First-principles data

Within r²SCAN, La3Ni2Sn3 [Cmcm] is found to have a density of states at the Fermi energy including spin-orbit interaction of 0.42 per eV per atom. Within r²SCAN, TaRu3 [Pnma] is found to have a density of states at the Fermi energy including spin-orbit interaction of 0.70 per eV per atom and a cohesive energy per atom with spin-orbit coupling (SOC) of 6.62 eV atom⁻¹.